Simulation summary

Calculations on K2LiVO4 [Cmc21] with r2SCAN meta-GGA yield a calculated minimum direct energy gap of 4.38 eV. Calculations on Ta2MgEu3O9 [P-3m1, No. 164] with r2SCAN meta-GGA yield an onset of opposite-spin states below the top of the valence band of 3.56 eV and a conduction band edge splitting ΔEc between spin channels of 0.18 eV. Calculations on HfK2Br5I [I4mm, No. 107] with DFT-LDA (remark: doubtful) yield an electron effective mass m* of 1.04 m_0. Calculations on electrons in C6H3CsN2O6 [P-1] with HSE06 with spin–orbit coupling yield a thermoelectric power at 900 K and a carrier density of 1e+18 cm⁻³ of -727 μV K⁻¹, a thermoelectric power at 900 K and a carrier density of 1e+19 cm⁻³ of -528 μV K⁻¹, a thermoelectric power at 900 K and a carrier density of 1e+20 cm⁻³ of -329 μV K⁻¹ and a thermoelectric power at 900 K and a carrier density of 1e+21 cm⁻³ of -119 μV K⁻¹. Calculations on HfNiP [P63/mmc] with r2SCAN meta-GGA yield a ⟨V_Bader⟩(Hf) of 13.0 Å³, a ⟨V_Bader⟩(Ni) of 13.0 Å³ and a ⟨V_Bader⟩(P) of 17.0 Å³. With r2SCAN meta-GGA, we obtain for K4BaF6 [R-3c] a ⟨V_Bader⟩(K) of 21.0 Å³, a ⟨V_Bader⟩(Ba) of 22.9 Å³ and a ⟨V_Bader⟩(F) of 19.2 Å³. With r2SCAN+U, we obtain for PuSrCs2O4 [P2/m, No. 10] an E_above_hull of 0.0 meV/atom and a calculated density of 6.85 g/cm3. With r2SCAN meta-GGA, we obtain for SrZrNi2As2 [P63/mmc] a bulk modulus of 105 GPa. Experimentally, KI (Fm-3m) has an electronic permittivity of 2.62 and a refractive index of 1.667 (cubic, at 589 nm). Calculations on KI [Fm-3m] with HSE06 hybrid DFT yield a high-frequency relative permittivity of 2.76, an index of refraction of 1.66, a Δn of 0.000, a reflectivity below the band gap of 0.062 and an electronic polarizability volume of 7.58 Å³ per formula unit. Calculations on Ti2CSi MAX phase (under biaxial strain of +0.5% in the (0001) plane) with HISS yield a lowest zone-center optical phonon frequency (negative if imaginary) of 127.2 cm^-1. With GGA-PBEsol, we obtain for the In_Tl defect in SnTlBr3 [R3c, No. 161] (1 of 6 replaced) a lattice parameter a of 7.939 angstrom, a unit cell dimension c of 19.86 angstrom, an average bond length at the dopant site (6 nearest neighbors) of 3.287 angstrom and a relative variation of the volume per atom of -0.088 %. Calculations on interstitial Hf in Ca2Hf7O16 [R-3] (in the growth that favours it most) with r2SCAN with HSE06 band edges yield an E_form (EF at midgap) of 0.85 eV. With r2SCAN meta-GGA, we obtain for Ba5Ge3F [I4/mcm] a free-carrier plasma energy without interband screening of 1.73 eV, a smallest eigenvalue of the unscreened plasma frequency tensor of 0.78 eV, an energy of the lowest plasmon mode of 8.82 eV, a solar absorptance of an opaque sample of 60 %, a visible light transmission (VLT) through a 10 nm film of 33 % and a spectral extent of optical hyperbolicity of 0.15 eV. Calculations on SnTiMg2O6 [R3, No. 146] with r2SCAN meta-GGA yield a bulk modulus of 183 GPa. With r2SCAN meta-GGA, we obtain for SnNb6Ti2 [C2/m, No. 12] a spectral extent of optical hyperbolicity of 0.00 eV and an avg. Im ε_inter for λ from 800 to 2500 nm of 61. Calculations on AlCo4Mn3 [I4/mmm, No. 139] with r2SCAN meta-GGA yield an elastic constant C11 of 397 GPa, an elastic constant C12 of 68.4 GPa, an elastic constant C13 of 145 GPa, an elastic constant C33 of 308 GPa, an elastic constant C44 of 166 GPa and an elastic constant C66 of 84.5 GPa.